Mg31NiO32 in Pm-3m, cubic (at 600 K) was studied in r2SCAN+U, where its cubic force at classical thermal amplitudes (% of harmonic) equals 17 and its percentage contribution of four-phonon processes to the scattering of heat-carrying phonons equals 9.